Simulation summary

Ba2SrCa3Te6 (C2/m) by r2SCAN+rVV10 => second-order elastic constant C44 36.0 GPa, second-order elastic constant C55 19.4 GPa, second-order elastic constant C66 17.2 GPa, second-order elastic constant C15 8.1 GPa, second-order elastic constant C25 -4.7 GPa, second-order elastic constant C35 -4.6 GPa
FePt3 (P63/mmc, #194) by r²SCAN => second-order elastic constant C11 355 GPa, second-order elastic constant C12 180 GPa, second-order elastic constant C13 185 GPa, second-order elastic constant C33 387 GPa, second-order elastic constant C44 53.8 GPa
Y3Co3Al (Cmcm, #63) by r²SCAN => second-order elastic constant C44 31.6 GPa, second-order elastic constant C55 28.0 GPa, second-order elastic constant C66 34.4 GPa
Ru2Rh (C2/m, #12) by r²SCAN => second-order elastic constant C11 558 GPa, second-order elastic constant C12 181 GPa, second-order elastic constant C13 239 GPa, second-order elastic constant C22 572 GPa, second-order elastic constant C23 191 GPa, second-order elastic constant C33 523 GPa
BeZnSi2P4 (I-4) by r²SCAN => second-order elastic constant C11 161 GPa, second-order elastic constant C12 61.5 GPa, second-order elastic constant C13 65.5 GPa, second-order elastic constant C33 164 GPa, second-order elastic constant C44 84.3 GPa, second-order elastic constant C66 82.2 GPa
ZrNiAuAl (P63mc, #186) by r²SCAN => second-order elastic constant C11 251 GPa, second-order elastic constant C12 120 GPa, second-order elastic constant C13 100 GPa, second-order elastic constant C33 266 GPa, second-order elastic constant C44 67.2 GPa
BaSc2Ge3O10 (P21/m, #11) by r²SCAN => second-order elastic constant C11 196 GPa, second-order elastic constant C12 75.0 GPa, second-order elastic constant C13 72.8 GPa, second-order elastic constant C22 131 GPa, second-order elastic constant C23 50.8 GPa, second-order elastic constant C33 171 GPa
CH8BLiN2O (C2/c) by r2SCAN+rVV10 => second-order elastic constant C46 -1.9 GPa